La₂Y₃ScTe₆ [C2/m] by r²SCAN+rVV10 → ρλ product along the least favorable axis 18.0 ×10⁻¹⁶ Ω m²
Ta₂NbRh₃ [P4/mmm] by DFT-r2SCAN → ρλ product along the least favorable axis 7.61 ×10⁻¹⁶ Ω m²